Simulation summary

DFT-r2SCAN predicts that InAu10Ba in Pmmm has a volume of the conventional unit cell of 256.8 Å³ and a number of atoms in the cell of 12.
DFT-r2SCAN predicts that RuNiZr4 in I422 has a unit cell volume (12 atoms) of 232.0 Å³.
PET-OMAD-S (machine-learned potential) gives Au2RuOs3Sc6 in I4mm a volume of the unit cell (24 atoms) of 404.0 Å³.
vdW-DF-C09 predicts that Ga6P5As in P3m1 has a cell volume V (Z = 1) of 253.3 Å³.
rev-vdW-DF2 gives CdI2-type VTe2 a unit cell volume (Z = 1) of 74.21 Å³.
HSE06+D3 gives Ba3V2O8 in R-3m a cell volume V (hexagonal axes) of 597.5 Å³ and a number of atoms in the cell of 39.
DFT-HSE06 predicts that Sn2SrCs2S4 in C2/m has a unit cell volume (Z = 2) of 591.7 Å³.
r2SCAN+D3(BJ) predicts that FeN3O3Br in P63mc has a unit-cell volume of 278.7 Å³ and a number of formula units Z of 2.
r2SCAN+rVV10 gives SnCu2K2Te4 in Ibam a unit cell volume (Z = 4) of 1117 Å³.
MACE-MPA-0+D3(BJ) (machine-learned potential) predicts that Y3LuO6 in R3 has a volume of the unit cell (hexagonal axes) of 429.5 Å³ and a number of atoms in the cell of 30.
DFT (LDA) predicts that ScGa2AsS3 in Cm has a unit-cell volume of 324.3 Å³ and a number of formula units Z of 2.
PBE0 gives Zr15SbO32 in P1 a unit-cell volume of 565.0 Å³ and a number of formula units Z of 1.
DFT-PBEsol gives Zr2SeS in Ama2 a unit cell volume (32 atoms) of 590.8 Å³.
AM05+U predicts that SnTiBa2O6 in Fm-3m has a volume of the unit cell of 537.8 Å³ and a number of formula units Z of 4.
DFT-r2SCAN gives Cd3Mg2S5 in R-3m a volume of the conventional unit cell (hexagonal axes, 30 atoms) of 577.6 Å³.
vdW-DF-cx gives Ti3VSi2Ge2 in Pm a volume of the unit cell (Z = 1) of 119.7 Å³ and a volume per atom of 14.97 Å³.
DFT-r2SCAN gives GdTa2V2C5 in R-3m a unit cell volume (hexagonal axes) of 333.6 Å³ and a number of formula units Z of 3.
PET-OMAD-S (machine-learned potential) predicts that NbTaK2O6 in R3m has a conventional cell volume (hexagonal axes) of 381.5 Å³ and a number of atoms in the cell of 30.
vdW-DF-cx gives Cu2Zn3Ca in P6/mmm a unit cell volume of 95.50 Å³ and a number of formula units Z of 1.
optB86b-vdW gives Nb2CS2 in R-3m a unit-cell volume (hexagonal axes, Z = 3) of 237.9 Å³ and a volume per atom of 15.86 Å³.
AM05 gives Ti4CoAl7 in Imm2 a unit cell volume of 359.1 Å³ and a number of formula units Z of 2.
PET-OMAD-S (machine-learned potential) predicts that GaAlP2 in P3m1 has a unit-cell volume (4 atoms) of 81.21 Å³.
r2SCAN+rVV10 gives LiCa2LaTe4 in P2/m a unit cell volume (Z = 1) of 255.8 Å³.
r2SCAN+rVV10 predicts that CeSr2O4 in Pbam has a cell volume V (14 atoms) of 226.1 Å³.